First-principles data

MgAg2HfTe4 (#121) by PET-MAD-S 1.6 (machine-learned potential) -> formation energy from the elements -0.56 eV atom⁻¹
SrSmAlO4 (#107) by DFT (r2SCAN) -> formation energy from the elements -3.44 eV atom⁻¹
K2AcPuO6 (#14) by DFT (r2SCAN) -> formation energy from the elements -2.67 eV atom⁻¹
LiCa2RuO6 (#87) by hybrid DFT (HSE06) -> formation energy from the elements -1.75 eV atom⁻¹
ScAsTe (#129) by DFT (r2SCAN) -> formation energy from the elements -1.08 eV atom⁻¹
CoPtCu (#107) by DFT (r2SCAN) (remark: doubtful: it includes the strain energy of another functional's geometry) -> formation energy from the elements -0.03 eV atom⁻¹
Cs2CaTe2 (#72) by DFT (PBEsol) -> formation energy from the elements -1.25 eV atom⁻¹
KMgPO4·H2O (#7) by DFT (r2SCAN) -> formation energy from the elements -2.23 eV atom⁻¹
BaAgCl6 (#166) by DFT (r2SCAN) -> formation energy from the elements -1.19 eV atom⁻¹
Ge3TeSe2 (#156) by r2SCAN+rVV10 -> formation energy from the elements -0.13 eV atom⁻¹
CdPo (#216) by HSE06+D3 -> formation energy from the elements -0.25 eV atom⁻¹
ScTiInAl (#139) by hybrid DFT (HSE06) -> formation energy from the elements -0.46 eV atom⁻¹
Li2MnSnS4 (Pc) by DFT (r2SCAN) -> formation energy from the elements -1.08 eV atom⁻¹
K2MgSnS4 (#121) by DFT (PBEsol) -> formation energy from the elements -1.07 eV atom⁻¹
CoRh4 (#166) by DFT (r2SCAN) -> formation energy from the elements 0.03 eV atom⁻¹
NbMoSi (#62) by DFT (r2SCAN) -> formation energy from the elements -0.53 eV atom⁻¹